Computed values

We ran r2SCAN meta-GGA on a dilute Si solute in WFe2 [P63/mmc] (remark: it replaces Fe) and found that its heat of solution ΔH_sol at the solubility limit is -0.48 eV and its volume difference relative to the pure host is -2.6 Å³ per solute atom.

When a dilute La impurity in epsilon-AuSn2 is calculated with r2SCAN meta-GGA (remark: it replaces Sn), the heat of solution ΔH_sol at the solubility limit is 1.25 eV and the volume difference relative to the pure host is 11.1 Å³ per solute atom.

We ran r2SCAN meta-GGA on a dilute Ag impurity in vanadium aluminium carbide MAX phase [P6_3/mmc, no. 194] (remark: it replaces Al) and found that its heat of solution ΔH_sol at the solubility limit is 0.74 eV and its volume difference relative to the pure host is 2.7 Å³ per solute atom.

When dilute Co-site Mg (Mg_Co) in tetragonal dicobalt boride (Co2B) [I4/mcm, no. 140] is calculated with r2SCAN meta-GGA, the heat of solution ΔH_sol at the solubility limit is 0.91 eV and the volume difference relative to the pure host is 4.2 Å³ per solute atom.

We ran r2SCAN meta-GGA on a dilute Co impurity in monoclinic Ni3 Sn4 [C2/m, no. 12] (remark: it replaces Ni) and found that its heat of solution ΔH_sol at the solubility limit is 0.24 eV and its volume difference relative to the pure host is -0.8 Å³ per solute atom.

When a dilute P solute in Ti5Si3 [P63/mcm] is calculated with r2SCAN meta-GGA (remark: it replaces Si), the heat of solution ΔH_sol at the solubility limit is 0.01 eV and the volume difference relative to the pure host is -2.7 Å³ per solute atom.

We ran r2SCAN meta-GGA on a dilute Co impurity in tetragonal Zr2Cu (remark: it replaces Cu) and found that its heat of solution ΔH_sol at the solubility limit is 0.11 eV, its volume difference relative to the pure host is -2.0 Å³ per solute atom and its solute magnetic moment is 1.5 Bohr magnetons.

We ran r2SCAN meta-GGA on a dilute Hf solute on Nb's site in Nb3B2 [P4/mbm] and found that its heat of solution ΔH_sol at the solubility limit is 0.19 eV and its volume difference relative to the pure host is 2.5 Å³ per solute atom.